According to r2SCAN meta-GGA, Ca2PdGa6 (P-3m1) has an absolute value of eQV_zz/h at the palladium nucleus of 33.0 MHz, a highest Pd NQR frequency of 9.89 MHz, a zz component of the Ga electric-field-gradient tensor in its principal axis system of -4.91 ×10²¹ V/m², an EFG asymmetry parameter η at the Ga site of 0.52, an absolute value of eQV_zz/h at the gallium nucleus of 20.3 MHz and a highest Ga NQR frequency of 10.6 MHz.
According to r2SCAN meta-GGA, SrAuGa2Ge (Imm2, No. 44) has an absolute value of eQV_zz/h at the germanium nucleus of 34.9 MHz and a highest Ge NQR frequency of 5.81 MHz.
At the r2SCAN+rVV10 level, C18H9BBrF2N3 (P-1, No. 2) shows an absolute value of eQV_zz/h at the bromine nucleus of 549 MHz and a highest Br NQR frequency of 275 MHz.
At the r2SCAN meta-GGA level, GaHfSbO6 (P42nm, No. 102) shows an absolute value of eQV_zz/h at the hafnium nucleus of 1474 MHz, a highest Hf NQR frequency of 311 MHz, a zz component of the Sb electric-field-gradient tensor in its principal axis system of -4.08 ×10²¹ V/m², an EFG asymmetry parameter η at the Sb site of 0.24, an absolute value of eQV_zz/h at the antimony nucleus of 53.6 MHz and a highest Sb NQR frequency of 15.9 MHz.
According to r2SCAN meta-GGA, Ba3In2Ga2 (Immm, No. 71) has an absolute value of eQV_zz/h at the gallium nucleus of 20.6 MHz and a highest Ga NQR frequency of 10.8 MHz.
According to r2SCAN meta-GGA, Ca2Ir3Zn (R-3m, No. 166) has an absolute value of eQV_zz/h at the zinc nucleus of 24.0 MHz and a highest Zn NQR frequency of 7.21 MHz.
According to r2SCAN+rVV10, BiAlTe3 (P21/m, No. 11) has an absolute value of eQV_zz/h at the aluminum nucleus of 5.93 MHz and a highest Al NQR frequency of 1.78 MHz.
At the r2SCAN meta-GGA level, CsSb(PO4)2 (P-3, No. 147) shows an absolute value of eQV_zz/h at the antimony nucleus of 3.65 MHz, a highest Sb NQR frequency of 1.10 MHz, a zz component of the P electric-field-gradient tensor in its principal axis system of -5.59 ×10²¹ V/m² and an EFG asymmetry parameter η at the P site of 0.00.
According to r2SCAN+rVV10, Rb3Sc3HfS8 (R-3m) has an absolute value of eQV_zz/h at the scandium nucleus of 2.91 MHz, a highest Sc NQR frequency of 0.598 MHz, a zz component of the Hf electric-field-gradient tensor in its principal axis system of 2.59 ×10²¹ V/m², an EFG asymmetry parameter η at the Hf site of 0.00, an absolute value of eQV_zz/h at the hafnium nucleus of 211 MHz and a highest Hf NQR frequency of 45.3 MHz.
According to r2SCAN meta-GGA, Sr2PtCuN (P4/mmm, No. 123) has an absolute value of eQV_zz/h at the copper nucleus of 50.6 MHz, a highest Cu NQR frequency of 25.3 MHz, a zz component of the N electric-field-gradient tensor in its principal axis system of 3.43 ×10²¹ V/m², an EFG asymmetry parameter η at the N site of 0.00, an absolute value of eQV_zz/h at the nitrogen nucleus of 1.69 MHz and a highest N NQR frequency of 1.27 MHz.
At the r2SCAN meta-GGA level, Li2ZnGeSe4 (Pc, No. 7) shows an absolute value of eQV_zz/h at the germanium nucleus of 2.88 MHz and a highest Ge NQR frequency of 0.464 MHz.
According to r2SCAN meta-GGA, Zr3Ir2PdZn3 (P-62m, No. 189) has an absolute value of eQV_zz/h at the palladium nucleus of 42.7 MHz, a highest Pd NQR frequency of 12.8 MHz, a zz component of the Zn electric-field-gradient tensor in its principal axis system of 2.08 ×10²¹ V/m², an EFG asymmetry parameter η at the Zn site of 0.60, an absolute value of eQV_zz/h at the zinc nucleus of 6.13 MHz and a highest Zn NQR frequency of 1.73 MHz.
At the r2SCAN meta-GGA level, ordered Ba0.5Ca0.5RuGe (P4mm, No. 99) shows an absolute value of eQV_zz/h at the calcium nucleus of 0.261 MHz, a highest Ca NQR frequency of 0.056 MHz, a zz component of the Ru electric-field-gradient tensor in its principal axis system of 7.38 ×10²¹ V/m², an EFG asymmetry parameter η at the Ru site of 0.09, an absolute value of eQV_zz/h at the ruthenium nucleus of 82.1 MHz and a highest Ru NQR frequency of 24.6 MHz.
At the r2SCAN meta-GGA level, MgAu12Zn6 (R-3, No. 148) shows an absolute value of eQV_zz/h at the zinc nucleus of 5.09 MHz and a highest Zn NQR frequency of 1.42 MHz.
At the r2SCAN meta-GGA level, ordered Mg0.5Zn0.5Pd3 (P4/mmm, No. 123) shows an absolute value of eQV_zz/h at the zinc nucleus of 0.491 MHz and a highest Zn NQR frequency of 0.147 MHz.
At the r2SCAN+rVV10 level, Ba3CeZrS6 (R-3c, No. 167) shows an absolute value of eQV_zz/h at the zirconium nucleus of 31.0 MHz, a highest Zr NQR frequency of 9.29 MHz, a zz component of the S electric-field-gradient tensor in its principal axis system of -1.21 ×10²¹ V/m², an EFG asymmetry parameter η at the S site of 0.30, an absolute value of eQV_zz/h at the sulfur nucleus of 2.03 MHz and a highest S NQR frequency of 1.03 MHz.
According to r2SCAN+rVV10, BaCaPdZn (R3m, No. 160) has an absolute value of eQV_zz/h at the calcium nucleus of 0.514 MHz, a highest Ca NQR frequency of 0.110 MHz, a zz component of the Pd electric-field-gradient tensor in its principal axis system of 5.97 ×10²¹ V/m², an EFG asymmetry parameter η at the Pd site of 0.00, an absolute value of eQV_zz/h at the palladium nucleus of 95.2 MHz and a highest Pd NQR frequency of 28.6 MHz.
According to r2SCAN+rVV10, NaCrP2Se6 (C2, No. 5) has an absolute value of eQV_zz/h at the chromium nucleus of 1.11 MHz, a highest Cr NQR frequency of 0.580 MHz, a zz component of the P electric-field-gradient tensor in its principal axis system of 0.168 ×10²¹ V/m² and an EFG asymmetry parameter η at the P site of 0.65.
According to r2SCAN meta-GGA, LiBaGdS3 (Cmcm, No. 63) has an absolute value of eQV_zz/h at the barium nucleus of 6.80 MHz, a highest Ba NQR frequency of 3.57 MHz, a zz component of the Gd electric-field-gradient tensor in its principal axis system of 3.97 ×10²¹ V/m², an EFG asymmetry parameter η at the Gd site of 0.53, an absolute value of eQV_zz/h at the gadolinium nucleus of 122 MHz and a highest Gd NQR frequency of 63.7 MHz.
According to r2SCAN meta-GGA, CaCo2Ga2B (P4/mmm, No. 123) has an absolute value of eQV_zz/h at the cobalt nucleus of 39.5 MHz, a highest Co NQR frequency of 8.31 MHz, a zz component of the Ga electric-field-gradient tensor in its principal axis system of -1.90 ×10²¹ V/m², an EFG asymmetry parameter η at the Ga site of 0.00, an absolute value of eQV_zz/h at the gallium nucleus of 7.87 MHz and a highest Ga NQR frequency of 3.94 MHz.
According to r2SCAN+rVV10, CaC2S2O6F6 (R-3, No. 148) has an absolute value of eQV_zz/h at the oxygen nucleus of 7.56 MHz, a highest O NQR frequency of 2.25 MHz, a zz component of the F electric-field-gradient tensor in its principal axis system of 27.7 ×10²¹ V/m² and an EFG asymmetry parameter η at the F site of 0.02.
At the r2SCAN meta-GGA level, SrLaCu (Pmma) shows an absolute value of eQV_zz/h at the lanthanum nucleus of 42.1 MHz, a highest La NQR frequency of 8.58 MHz, a zz component of the Cu electric-field-gradient tensor in its principal axis system of 5.09 ×10²¹ V/m², an EFG asymmetry parameter η at the Cu site of 0.30, an absolute value of eQV_zz/h at the copper nucleus of 27.1 MHz and a highest Cu NQR frequency of 13.7 MHz.
At the r2SCAN meta-GGA level, NdVGe3 (P63/mmc) shows an absolute value of eQV_zz/h at the germanium nucleus of 13.0 MHz and a highest Ge NQR frequency of 2.13 MHz.
According to r2SCAN meta-GGA, Ni2PdPt3 (P4/mmm, No. 123) has an absolute value of eQV_zz/h at the palladium nucleus of 4.15 MHz and a highest Pd NQR frequency of 1.24 MHz.